Computed values

Sr4Mg3 intermetallic (P6/mmm) by DFT (r2SCAN) => hull distance 101 meV/atom, energy of cohesion 1.73 eV atom⁻¹, mass density 2.51 g/cm3
actinium silver molybdenum oxide AcAgMo2O8 (P-3m1) by DFT (r2SCAN) => hull distance 80 meV/atom, energy of cohesion 5.62 eV atom⁻¹, mass density 4.88 g/cm3, formation enthalpy with spin-orbit coupling -2.253 eV atom⁻¹
potassium indium molybdenum fluoride K2InMoF6 (Pmmn) by r²SCAN+U => hull distance 82 meV/atom, mass density 3.31 g/cm3
Tl2SrCdCl6 (R-3) by r²SCAN+rVV10 => hull distance 54 meV/atom, energy of cohesion 3.35 eV atom⁻¹, mass density 4.61 g/cm3, formation enthalpy with spin-orbit coupling -1.724 eV atom⁻¹
brownmillerite-type Ca2FeGaO5 by r²SCAN+U => hull distance 0.0 meV/atom, mass density 4.28 g/cm3
calcium zinc oxide Ca2ZnO3 (Cmc21) by DFT (r2SCAN) => hull distance 100 meV/atom, energy of cohesion 4.95 eV atom⁻¹, mass density 3.65 g/cm3
K4As2O5 (Cm) by DFT (r2SCAN) => hull distance 26 meV/atom, energy of cohesion 3.84 eV atom⁻¹, mass density 3.02 g/cm3
CaNiCrO(PO4)2 (Pnma) by r²SCAN+U => hull distance 6 meV/atom, mass density 3.57 g/cm3